ZnGeP$_{2}$ (P-4m2)
functional: r2SCAN
magnetic moment per atom: 0.00 μB per atom